| Crystal | System | Method | Remark | Result |
|---|---|---|---|---|
| a-O-Hf-Si (16.7 at.% Hf and 16.7 at.% Si, balance O) | Nb$_\text{Si}$ | HSE06 | this method missed its lab check; a learned potential made the glass | standard deviation over sites of the vertical level above valence band (charge +1 to 0) 0.16 eV; standard deviation over sites of the vertical level above valence band (charge 0 to +1) 0.28 eV; standard deviation over sites of the vertical level above valence band (charge -1 to 0) 0.86 eV |
| a-O-Ge (33.3 at.% Ge, balance O) | Ag$_\text{i}$ | HSE06 | this method missed its lab check; a learned potential made the glass; often inside a band | standard deviation over sites of the vertical level above valence band (charge 0 to -1) 0.62 eV |
| a-O-Si-N (36.4 at.% Si and 18.2 at.% N, balance O) | Cu$_\text{i}$ | HSE06 | this method missed its lab check in oxides; a learned potential made the glass; HSE06 spreads holes too much in silica; only 3 of 6 sites gave a value; often inside a band | standard deviation over sites of the vertical level above valence band (charge +1 to +2) 0.39 eV |
| a-Se-As (40 at.% As, balance Se) | holes trapped by the film itself | HSE06 | this method missed its lab check; a learned potential made the glass; often inside a band | standard deviation over sites of the vertical level above valence band (charge +1 to +2) 0.14 eV |
| a-O-Al (40 at.% Al, balance O) | Rh$_\text{Al}$ | HSE06 | this method missed its lab check; a learned potential made the glass; often inside a band | standard deviation over sites of the vertical level above valence band (charge -1 to -2) 0.41 eV |
| a-O-Hf-Si-N (18.2 at.% Hf, 18.2 at.% Si and 18.2 at.% N, balance O) | Zn$_\text{Si}$ | HSE06 | this method missed its lab check in oxides; a learned potential made the glass; only 3 of 6 sites gave a value | standard deviation over sites of the vertical level above valence band (charge -2 to -1) 0.08 eV |
| amorphous Y2O3 | Sr on Y's site | HSE06 | this method missed its lab check; a learned potential made the glass | standard deviation over sites of the vertical level above valence band (charge 0 to -1) 0.58 eV |
| a-O-Al-Mg (28.6 at.% Al and 14.3 at.% Mg, balance O) | Os$_\text{Mg}$ | HSE06 | this method missed its lab check; a learned potential made the glass | standard deviation over sites of the vertical level above valence band (charge +3 to +2) 0.32 eV; standard deviation over sites of the vertical level above valence band (charge +2 to +1) 0.36 eV; standard deviation over sites of the vertical level above valence band (charge +1 to +2) 0.54 eV; standard deviation over sites of the vertical level above valence band (charge +1 to 0) 0.46 eV; standard deviation over sites of the vertical level above valence band (charge 0 to +1) 0.43 eV; standard deviation over sites of the vertical level above valence band (charge -1 to 0) 0.36 eV |